{"formula": "Sc5Pb3", "sg": "P63/mcm", "xc": "PBEsol", "average DOS within approximately ±0.4 eV of the Fermi level [states/eV per atom]": 0.776}
{"formula": "Ba1 F6 Te1", "sg": "C2", "xc": "PBEsol", "Hill-averaged shear modulus G_H [GPa]": 12.57, "Young's modulus E in the Hill approximation [GPa]": 33.50, "ν (Hill average)": 0.333, "longitudinal wave speed c_L in a polycrystal [km s⁻¹]": 3.271, "transverse elastic wave velocity in the polycrystal [km s⁻¹]": 1.637}
{"formula": "Al1 Cu1 S1 Se1", "sg": "Pm", "xc": "PBEsol", "formation energy from the elements [eV atom⁻¹]": -0.57}
{"formula": "Al1 Ca3 P3", "sg": "Pnma", "case": "v_Al", "xc": "r2SCAN with HSE06 band edges", "remark": "further charges may be stable", "E(3+/2+) - E_VBM [eV]": 0.40, "E_CBM - E(3+/2+) [eV]": 1.16, "E(2+/2-) - E_VBM [eV]": 0.58, "E_CBM - E(2+/2-) [eV]": 0.98, "E(2-/3-) - E_VBM [eV]": 0.87, "E_CBM - E(2-/3-) [eV]": 0.69}
{"formula": "C13H21ClO4", "sg": "P-1", "xc": "r2SCAN+rVV10", "mean atoms-in-molecules (AIM) basin volume for C [Å³]": 7.6, "mean atoms-in-molecules (AIM) basin volume for H [Å³]": 6.1, "mean atoms-in-molecules (AIM) basin volume for O [Å³]": 15.9, "mean atoms-in-molecules (AIM) basin volume for Cl [Å³]": 31.2}
{"formula": "N1 Os1 V3", "sg": "Pm-3m", "xc": "r2SCAN", "formation energy from the elements [eV atom⁻¹]": -0.63}
{"formula": "As2 Co2 Y1", "sg": "P4/nmm", "xc": "r2SCAN", "DOS(E_F) [per eV per atom]": 0.46}
{"formula": "Sc2TiGaN", "sg": "P4/mmm", "xc": "r2SCAN", "DOS(E_F) [per eV per atom]": 0.40}
{"formula": "Y3As2Te", "sg": "P-3m1", "xc": "r2SCAN+rVV10", "remark": "metallic, and in good metals electrons carry most of the heat", "κ_e at 300 K (Wiedemann–Franz, r2SCAN) [W m⁻¹ K⁻¹]": 37, "bulk modulus divided by modulus of rigidity": 1.50, "speed of sound (longitudinal) [km s⁻¹]": 5.02, "S-wave velocity V_S [km s⁻¹]": 2.98, "v_m [km s⁻¹]": 3.30, "Debye temperature T_D [K]": 332, "minimum lattice thermal conductivity [W m⁻¹ K⁻¹]": 0.70}
{"formula": "H2 Hf2 Os1", "sg": "I4/mmm", "xc": "r2SCAN", "mean Bader effective charge Q_B of Hf [e]": 1.71, "mean Bader effective charge Q_B of Os [e]": -2.02, "mean Bader effective charge Q_B of H [e]": -0.70}
{"formula": "Y6Ag4AlGa", "sg": "C2/m", "case": "+2.4% biaxial strain in the (010) plane, other dimensions held", "xc": "PBEsol", "average DOS within approximately ±0.4 eV of the Fermi level [states/eV per atom]": 0.861, "E_strained − E_unstrained [meV/atom]": 13.09, "average of the two in-plane principal stresses (tension taken as positive) [GPa]": 3.542}
{"formula": "Be1 O2 Zn1", "sg": "I-42d", "xc": "PBEsol, with the gap widened to HSE06's", "high-frequency dielectric constant with the band gap corrected to the HSE06 value": 3.4, "static dielectric constant ε_0 with a scissor correction to the HSE06 gap": 8.6}
{"formula": "Ag1 O3 Pu1", "sg": "Pnma", "xc": "r2SCAN", "convex hull distance ΔE_hull [meV/atom]": 75, "E_coh [eV atom⁻¹]": 5.06, "D_calc [g/cm^3]": 9.50, "formation energy per atom including spin-orbit coupling [eV atom⁻¹]": -2.202}
{"formula": "Ir1 O5 Ru2", "sg": "C2/m", "xc": "r2SCAN", "largest atomic magnetic moment [Bohr magnetons]": 0.78, "magnetisation μ_0M [T]": 0.00, "absolute DOS spin polarization at E_F [%]": 0.00}
{"formula": "RbGeBr3", "sg": "Pna21", "xc": "r2SCAN+rVV10", "total magnetic moment per atom [μB per atom]": 0.00}
{"formula": "Ta3 W1", "sg": "Cmmm", "case": "(110) surface, outermost layer a half layer of TaW, subsurface 2 Ta", "xc": "r2SCAN", "work function φ [eV]": 4.17}
{"formula": "Ag2 Au1 Ga1 Zn1", "sg": "P2_1/m", "xc": "r2SCAN", "Ga NQCC (absolute value) [MHz]": 5.65, "highest pure quadrupole resonance frequency of gallium [MHz]": 2.95}
{"formula": "Cu2 Ga3 Hf1", "sg": "Cmmm", "xc": "r2SCAN", "Hf 5d projected DOS at the Fermi level (states/eV per Hf atom)": 0.66, "Cu 3d projected DOS at the Fermi level (states/eV per Cu atom)": 0.12, "Ga 4s projected DOS at the Fermi level (states/eV per Ga atom)": 0.038, "Ga 4p projected DOS at the Fermi level (states/eV per Ga atom)": 0.23}
{"formula": "B4 C1 O4", "sg": "I-4", "xc": "LDA", "remark": "doubtful: it includes the strain energy of another functional's geometry", "formation energy from the elements [eV atom⁻¹]": -2.02}
{"formula": "Ce1 K2 Mn1 O4", "sg": "P2/m", "xc": "HSE06", "largest unsigned sphere-projected magnetic moment among manganese sites [Bohr magnetons]": 4.31}
{"formula": "Ga1 N1", "case": "O_N-Si_Ga complex", "xc": "HSE06", "complex binding energy (O_N^+ + Si_Ga^+ ⇌ (O_N–Si_Ga)^2+, isolated defects minus complex) [eV]": -0.76, "complex binding energy (O_N^+ + Si_Ga^+ + 2 e⁻ ⇌ (O_N–Si_Ga)^0, isolated defects minus complex) [eV]": -0.68}
{"formula": "Mn1 S4 V1", "sg": "C2/m", "xc": "r2SCAN+rVV10", "exfoliation energy normalised by in-plane area [meV/Å²]": 22.9, "exfoliation energy per atom [meV/atom]": 74, "single-layer electronic density of states at the Fermi energy [per eV per atom]": 0.20, "monolayer band overlap [eV]": 0.69, "monolayer work function [eV]": 6.01}
{"formula": "Ge2 Ta1 Zr2", "sg": "P4/mbm", "case": "(111) surface", "xc": "r2SCAN+rVV10", "work function φ [eV]": 4.20}
{"formula": "Ba1 Cu1 Sn1", "sg": "Imm2", "xc": "PBEsol", "average DOS within approximately ±0.2 eV of the Fermi level [states/eV per atom]": 0.372, "Hill-averaged shear modulus G_H [GPa]": 24.57, "Young's modulus E in the Hill approximation [GPa]": 61.72, "ħω_p (directional average) [eV]": 2.200, "orientation-averaged ρλ product [10⁻¹⁶ Ω m²]": 43.42, "ν (Hill average)": 0.256}